First-principles data

crystal & theory & remark & result & lab value \\
\hline
AlN–GaN heterointerface, (10−10) orientation, at the in-plane lattice constant of Al0.5Ga0.5N & HSE06 + spin-orbit coupling & this method failed a lab check: barrier for holes & valence band lineup (AlN measured from GaN) -0.911 eV & the interface of AlN with GaN: valence band offset = 0.7 eV (GaN's edge is the higher) \\
CaxPb1−xZrO3 (x = 0.5)–PbHfO3 heterointerface, (001) orientation, at the in-plane lattice constant of Ca0.5Pb0.5ZrO3 & a dielectric-dependent hybrid + spin-orbit coupling & - & valence band lineup (Ca0.5Pb0.5ZrO3 measured from PbHfO3) 0.213 eV; calculated band gap Eg of Ca0.5Pb0.5ZrO3 4.344 eV; calculated band gap Eg of PbHfO3 3.542 eV & - \\
BaTiO3–BaSnxTi1−xO3 (x = 0.25) heterointerface, (001) orientation, at the in-plane lattice constant of BaTiO3 & a dielectric-dependent hybrid + spin-orbit coupling & - & valence band lineup (BaTiO3 measured from BaSn0.25Ti0.75O3) 0.429 eV; calculated band gap Eg of BaTiO3 3.187 eV; calculated band gap Eg of BaSn0.25Ti0.75O3 3.503 eV & - \\